Formula & Symmetry & System & Theory & Result \\
\hline
Ag2MgGeTe4 & I-4 & temperature: 300 & Boltzmann equation in the hybrid HSE06 & mean lattice thermal conductivity in HSE06 at 300 K 1.2 W/(m K); lattice thermal conductivity in its worst direction at 300 K by the Boltzmann equation in HSE06 1.17 W/(m K); ratio of the best direction's lattice thermal conductivity to the worst's at 300 K by the Boltzmann equation in HSE06 1.03; mean width of the phonons, as a share of their frequency, at 300 K by the Boltzmann equation in HSE06 3.67 %; share of the lattice thermal conductivity that is tunnelling between modes at 300 K by the Boltzmann equation in HSE06 6.52 % \\
orthorhombic TlVTeO6 & No. 46 & temperature: 300 & Boltzmann equation in the hybrid HSE06 & mean lattice thermal conductivity in HSE06 at 300 K 1.74 W/(m K); lattice thermal conductivity in its worst direction at 300 K by the Boltzmann equation in HSE06 1.16 W/(m K); ratio of the best direction's lattice thermal conductivity to the worst's at 300 K by the Boltzmann equation in HSE06 2.10; mean width of the phonons, as a share of their frequency, in HSE06 at 300 K 4.0 %; share of the lattice thermal conductivity that is tunnelling between modes at 300 K by the Boltzmann equation in HSE06 27.65 % \\